Simulation summary

Compound & Symmetry & Theory & Result \\
\hline
Ag2F9 & P321 & DFT-PBE & volume of the conventional unit cell 180.8 Å³; number of formula units Z 1 \\
HfO2 & Pmn21 & DFT (r2SCAN) & volume of the conventional unit cell 65.97 Å³; number of atoms in the cell 6 \\
Al$_5$As$_3$N$_2$ & R3m & DFT-PBEsol & volume of the conventional unit cell (hexagonal axes) 519.6 Å³; number of formula units Z 3 \\
dhcp palladium & P6$_3$/mmc & PET-OMat-S (machine-learned potential) & volume of the conventional unit cell 61.42 Å³; number of atoms in the cell 4 \\